LiF(100) (Fm-3m) on IrF₃(10-14) (R-3c) | r2SCAN+rVV10 with HSE06 band edges | valence band offset of LiF with respect to IrF₃: -3.81 eV | conduction band offset of LiF with respect to IrF₃: 4.81 eV
LiCl(100) (Fm-3m) on HfO₂(001) (P4₂/nmc) | r2SCAN+rVV10 with HSE06 band edges | valence band offset of LiCl with respect to HfO₂: 0.258 eV | conduction band offset of LiCl with respect to HfO₂: 1.85 eV